Simulation summary

Task: estimate the r2SCAN+rVV10 result for the (100) surface of AmSb (space group Fm-3m) (ending in AmSb over AmSb).
Answer: Am surface-atom displacement along the outward normal, referenced to the slab center -0.04 Å and Sb surface-atom displacement along the outward normal, referenced to the slab center 0.06 Å

Q: What does r2SCAN+rVV10 give for C2H12BI3N2 (space group P2_1/m, No. 11)?
A: The mean Bader charge on carbon atoms is 0.27 e, the mean Bader charge on hydrogen atoms is 0.06 e, the mean Bader charge on boron atoms is 2.04 e, the mean Bader charge on nitrogen atoms is -1.30 e and the mean Bader charge on iodine atoms is -0.24 e.

Q: What does r2SCAN+rVV10 with HSE06 band edges give for ZnSe(110) [F-43m] on YScO3(001) [Pnma]?
A: The valence-band offset (ZnSe minus YScO3) is 1.44 eV and the conduction-band offset (ZnSe minus YScO3) is -2.52 eV.

Q: What does HSE06 give for N replacing O in α-quartz silicon dioxide (space group P3_221, No. 154)?
A: The free-to-bound emission linewidth at 300 K (electron capture in charge state 0) is 0.91 eV.